First-principles data

When P63/mmc Hf3Al3C5(0001) on P63/mmc V2AlC(0001) is calculated with r²SCAN+rVV10, the work of separation W_sep is 3.55 J m⁻², the shortest interfacial contact distance is 2.62 Å and the interfacial contact potential is -1.77 eV. We ran r²SCAN+rVV10 on P6_3/mmc Ti2AlN (0001) covered by I4/mcm W5Si3 (110) and found that its work of separation W_sep is 5.38 J m⁻², its shortest interfacial contact distance is 2.56 Å and its interfacial contact potential is -0.14 eV. We ran r²SCAN+rVV10 on Pnma Ca2Si (100) covered by Fm-3m MgO (100) and found that its work of separation W_sep is 0.507 J m⁻², its shortest interfacial contact distance is 2.37 Å and its interface dipole Δ is -0.511 eV. When Fd-3m Si (110) covered by F-43m ZnS (110), fit 2 is calculated with r²SCAN+rVV10, the ideal work of separation is 1.49 J m⁻², the shortest interfacial contact distance is 2.17 Å and the interface dipole Δ is -0.48 eV. When C2/m CoGe (110) covered by Pm-3m RuAl (100) is calculated with r²SCAN+rVV10, the work of separation W_sep is 4.90 J m⁻², the shortest interfacial contact distance is 2.34 Å and the interfacial contact potential is -0.42 eV. When Pa-3 PdAs2 (100) covered by Fm-3m Co2MnSn (100) is calculated with r²SCAN+rVV10, the work of separation W_sep is 3.51 J m⁻², the shortest interfacial contact distance is 2.25 Å and the interfacial contact potential is -0.88 eV. When Pnma AlO2H (100) covered by Fm-3m Al (111), fit 2 is calculated with r²SCAN+rVV10 (remark: this method failed a lab check: work of separation), the work of separation W_sep is 0.287 J m⁻². We ran r²SCAN+rVV10 on P6_3/mmc PdTe (10-11) covered by P6_3/mmc PtSn (10-11), fit 3 and found that its work of separation W_sep is 1.84 J m⁻², its shortest interfacial contact distance is 2.56 Å and its interfacial contact potential is 0.117 eV. We ran r²SCAN+rVV10 on Im-3m W(111) on Fm-3m ThO2(111) (remark: this method failed a lab check: work of separation) and found that its work of separation W_sep is 1.55 J m⁻². We ran r²SCAN+rVV10 on R3m CsGeI3 (11-20) covered by R-3m RbTmS2 (10-14) and found that its work of separation W_sep is 0.23 J m⁻², its shortest interfacial contact distance is 3.34 Å and its interface dipole Δ is -0.07 eV. We ran r²SCAN+rVV10 on Fm-3m CaO (100) covered by Fdd2 TiP2S6 (110) and found that its work of separation W_sep is 0.27 J m⁻², its shortest interfacial contact distance is 2.98 Å and its interface dipole Δ is 1.13 eV. We ran r²SCAN+rVV10 on R-3m SrCN2(01-12) on P63/mmc SrCuAs(10-10) and found that its work of separation W_sep is 0.51 J m⁻², its shortest interfacial contact distance is 2.04 Å and its interface dipole Δ is -1.05 eV. We ran r²SCAN+rVV10 on P6_3/mmc MoSe2 (0001) covered by P2_1/c NdS2 (100) and found that its work of separation W_sep is 0.317 J m⁻², its shortest interfacial contact distance is 3.56 Å and its interface dipole Δ is 0.00571 eV. When Pm-3m ScAl3(110) on P-1 HfZrO4(101) [baddeleyite (-101)] is calculated with r²SCAN+rVV10 (remark: this method failed a lab check: work of separation), the work of separation W_sep is 1.66 J m⁻². When Pm-3m Na3OCl (110) covered by Pnma CaSnO3 (100) is calculated with r²SCAN+rVV10, the work of separation W_sep is 0.79 J m⁻², the shortest interfacial contact distance is 2.17 Å and the interface dipole Δ is 1.56 eV. When C2/c PrNbO4 (010) covered by P4/nmm SnO (001) is calculated with r²SCAN+rVV10, the work of separation W_sep is 0.63 J m⁻², the shortest interfacial contact distance is 3.19 Å and the interface dipole Δ is -0.22 eV.